DFT results

When NbAuZn in P63/mmc is calculated with DFT (r2SCAN), the unit-cell volume is 97.32 Å³, the number of atoms in the cell is 6 and the volume per atom is 16.22 Å³.